First-principles data

Compound; Symmetry; Case; Functional; Remark; Result; observed
Sr6SnO8; Fm-3m; Li on Sr's site; DD-RSH-CAM; further charges may be stable; "charge-state transition level (−/+) referenced to the VBM 2.25 eV; charge-state transition level (−/+) under the CBM 3.44 eV"; -
AuCuCs2H6; I4/mmm, #139; -; DFT-r2SCAN; -; atomic volume 18 Å³ per atom; -
a-Ga2O3-Al2O3-ZnO (molar ratio 54.8:19.1:26.1); -; -; r²SCAN with HSE06's shift; a learned potential made the glass; n (λ = 633 nm) 1.841; -
C14H12Ag2N8S2; Aea2, #41; C vacancy, 8b lattice site, (x, y, z) = (0.03, 0.22, 0.34), host decomposition phases as chemical reservoirs; r²SCAN+rVV10 with HSE06 band edges; -; defect formation energy at the valence band maximum (q = 0) 1.55 eV; -
face-centered cubic Pt; -; (110) in-plane biaxial strain of +1%, no out-of-plane cell relaxation; r²SCAN+SOC; -; "electronic density of states near the Fermi level (within about 0.2 eV) 1.621 states/eV per atom; Fermi velocity averaged over the Fermi surface 4.005 10⁵ m/s; directionally averaged bare plasma frequency 7.384 eV; ρ × λ (directional average) 4.470 10⁻¹⁶ Ω m²; E_strain 5.272 meV atom⁻¹; mean in-plane stress σ∥ (positive = tensile) 5.392 GPa"; unstrained Pt (fcc, Fm-3m): plasma energy = 5.15 eV (optical)
Zn5Mg2S7; R3m, #160; -; DFT-PBEsol; -; "orientationally averaged effective hole mass (harmonic average) 0.534 mₑ; GH 27.21 GPa; aggregate Young's modulus Y (VRH) 72.44 GPa; single-crystal elastic constant C11 111.8 GPa; single-crystal elastic constant C12 54.92 GPa"; -
GaMn2N; C2/m, #12; -; DFT-r2SCAN; -; "Mn 3d PDOS at EF (states/eV/Mn atom) 0.53; Ga 4s PDOS at EF (states/eV/Ga atom) 0.11; Ga 4p PDOS at EF (states/eV/Ga atom) 0.21; N 2p PDOS at EF (states/eV/N atom) 0.18"; -
ZnCaSr2Ba; P4/mmm, #123; -; DFT-r2SCAN; -; "saturation magnetic polarisation Js 0.004 T; spin polarization ratio at the Fermi level 46 %"; -
PtBa3O6; C2/m, #12; -; DFT-r2SCAN; -; "ωp 0.96 eV; rms band velocity at the Fermi level 1.20 ×10⁵ m/s; ρ0λ product 72.7 ×10⁻¹⁶ Ω m²; lowest Drude plasma frequency 0.77 eV; maximum plasma energy ħω_p 1.10 eV; ρλ along the most favorable axis 56.1 ×10⁻¹⁶ Ω m²"; -
Zr4InN3; P63/mmc, #194; (0001) face, outermost layer Zr, subsurface N, Zr and N; DFT-r2SCAN; -; work function 4.5 eV; -
Ir5Sc2GeB2; P4/mbm, #127; 193Ir Mössbauer spectrum; DFT-r2SCAN; -; ⟨δ⟩ relative to Ir metal -0.18 mm/s; -
LiLu2RuO6; P21/c; -2.4% uniaxial strain along [010], other dimensions held; DFT-r2SCAN; -; lowest ω_opt(Γ) (< 0 if imaginary) 60.38 cm-1; -
CaBa2F6; I4/mmm, #139; -; PET-MAD-S 1.6 (machine-learned potential); -; lowest ω_opt(Γ) (< 0 if imaginary) -38.11 cm-1; -
TaCrLaCaO6; Pc, #7; -; DFT-HSE06; -; "high-frequency dielectric constant 4.39; optical refractive index 2.10; Δn 0.027; sub-bandgap reflectance 0.125; electronic polarizability 16.3 Å³ per formula unit"; -
Au3TaSSe3; R3m; -; PET-MAD-S 1.6+D3(BJ) (machine-learned potential); -; "GH 19.09 GPa; aggregate Young's modulus Y (VRH) 50.29 GPa; single-crystal elastic constant C11 68.77 GPa; single-crystal elastic constant C12 28.99 GPa; single-crystal elastic constant C13 38.18 GPa; single-crystal elastic constant C33 65.02 GPa"; -
In2AgF7; R-3m, #166; uniaxially strained by -2.25% along [0001]; DFT-PBEsol; doubtful: two programs disagree under PBEsol; computed energy band gap 0.4 eV; -